DFT results

CaH (space group P4/nmm); r2SCAN with the coupling to phonons; electronic specific heat coefficient γ calculated with r2SCAN: 2.46 mJ/(mol K²)
Rh3Hf3Ge2Si (space group P-62m); r2SCAN with the coupling to phonons; electronic specific heat coefficient γ calculated with r2SCAN: 22.46 mJ/(mol K²)
CoNb4Ge (space group P4/mcc); r2SCAN with the coupling to phonons; electronic specific heat coefficient γ calculated with r2SCAN: 18.91 mJ/(mol K²)
Al2Li3 (space group R-3m); r2SCAN with the coupling to phonons; electronic specific heat coefficient γ calculated with r2SCAN: 2.77 mJ/(mol K²)